Simulation summary

r2SCAN+U gives MgNiF5 [No. 14] (remark: without LO-TO splitting) a highest phonon wavenumber at q = 0 (without LO–TO splitting) of 714 cm^-1. r2SCAN gives Y2Ru3Ge5 [No. 128] a volume per atom of 17.3 A^3/atom.